First-principles data

monoclinic SnZnY2 (space group P21/m, #11)
functional: r2SCAN meta-GGA
energy above the ground-state hull: 66 meV per atom
E_coh: 3.89 eV atom⁻¹
DOS at the Fermi level: 0.67 per eV per atom
unrenormalized Sommerfeld coefficient γ0: 6.36 mJ/(mol K²)
density: 5.83 g/cm^3
SOC-corrected formation energy: -0.653 eV atom⁻¹

monoclinic In3CuCa2 (space group Cm, #8)
functional: r2SCAN meta-GGA
energy above the ground-state hull: 39 meV per atom
E_coh: 3.00 eV atom⁻¹
DOS at the Fermi level: 0.42 per eV per atom
unrenormalized Sommerfeld coefficient γ0: 5.88 mJ/(mol K²)
density: 5.47 g/cm^3

Ag6InCl12 (space group R-3)
functional: r²SCAN+rVV10
energy above the ground-state hull: 27 meV per atom
E_coh: 2.75 eV atom⁻¹
DOS at the Fermi level: 0.30 per eV per atom
unrenormalized Sommerfeld coefficient γ0: 13.3 mJ/(mol K²)
density: 4.44 g/cm^3

orthorhombic BiSnGaSr2 (space group Pmmn, #59)
functional: r²SCAN+rVV10
energy above the ground-state hull: 67 meV per atom
E_coh: 3.33 eV atom⁻¹
DOS at the Fermi level: 0.20 per eV per atom
unrenormalized Sommerfeld coefficient γ0: 2.30 mJ/(mol K²)
density: 5.78 g/cm^3
SOC-corrected formation energy: -0.736 eV atom⁻¹

tetragonal GaZnLa6 (space group I4/mmm, #139)
functional: r2SCAN meta-GGA
energy above the ground-state hull: 11 meV per atom
E_coh: 3.76 eV atom⁻¹
DOS at the Fermi level: 0.72 per eV per atom
unrenormalized Sommerfeld coefficient γ0: 13.52 mJ/(mol K²)
density: 6.17 g/cm^3

monoclinic Ir3RuMn (space group C2/m, #12)
functional: r2SCAN meta-GGA
energy above the ground-state hull: 52 meV per atom
E_coh: 6.34 eV atom⁻¹
DOS at the Fermi level: 0.84 per eV per atom
unrenormalized Sommerfeld coefficient γ0: 9.95 mJ/(mol K²)
density: 17.51 g/cm^3
SOC-corrected formation energy: -0.170 eV atom⁻¹

Ba3SrPt2O9 (space group P-3m1)
functional: r2SCAN meta-GGA
energy above the ground-state hull: 36 meV per atom
E_coh: 4.94 eV atom⁻¹
DOS at the Fermi level: 0.53 per eV per atom
unrenormalized Sommerfeld coefficient γ0: 18.8 mJ/(mol K²)
density: 7.71 g/cm^3
SOC-corrected formation energy: -1.977 eV atom⁻¹

Fr2Au2Tl (space group C2/c)
functional: r2SCAN meta-GGA
energy above the ground-state hull: 40 meV per atom
DOS at the Fermi level: 0.33 per eV per atom
unrenormalized Sommerfeld coefficient γ0: 3.90 mJ/(mol K²)
density: 9.14 g/cm^3
SOC-corrected formation energy: -0.214 eV atom⁻¹

tetragonal InZnHf2 (space group I4/mmm, #139)
functional: r2SCAN meta-GGA
energy above the ground-state hull: 62 meV per atom
E_coh: 4.35 eV atom⁻¹
DOS at the Fermi level: 0.69 per eV per atom
unrenormalized Sommerfeld coefficient γ0: 6.52 mJ/(mol K²)
density: 11.39 g/cm^3
SOC-corrected formation energy: -0.204 eV atom⁻¹

hexagonal Ir19Y5P12 (space group P-62m, #189)
functional: r2SCAN meta-GGA
energy above the ground-state hull: 18 meV per atom
E_coh: 6.35 eV atom⁻¹
DOS at the Fermi level: 0.36 per eV per atom
unrenormalized Sommerfeld coefficient γ0: 30.6 mJ/(mol K²)
density: 13.56 g/cm^3
SOC-corrected formation energy: -0.861 eV atom⁻¹

monoclinic ZnNi4Co2 (space group C2/m, #12)
functional: r2SCAN meta-GGA
energy above the ground-state hull: 55 meV per atom
E_coh: 4.25 eV atom⁻¹
DOS at the Fermi level: 0.81 per eV per atom
unrenormalized Sommerfeld coefficient γ0: 13.37 mJ/(mol K²)
density: 9.12 g/cm^3

monoclinic Sc6As3PS2 (space group C2/m, #12)
functional: r2SCAN meta-GGA
energy above the ground-state hull: 8 meV per atom
E_coh: 5.32 eV atom⁻¹
DOS at the Fermi level: 0.29 per eV per atom
unrenormalized Sommerfeld coefficient γ0: 8.0 mJ/(mol K²)
density: 4.23 g/cm^3